{"compound": "Ca4SiN4", "space_group": "P21/c", "system": "Al substitutional on Si (Al_Si), at the chemical potential limit most favorable to the defect", "method": "r²SCAN with HSE06 band edges", "remark": "further charges may be stable", "formation energy (EF = Eg/2) [eV]": 0.69}
{"compound": "ordered ZnTe0.5S0.5", "space_group": "Cm", "system": "Al substitutional on Zn (Al_Zn), 2a site (0, 0, 0), most favorable growth conditions for the defect", "method": "r²SCAN with HSE06 band edges", "formation energy (EF = Eg/2) [eV]": 0.30}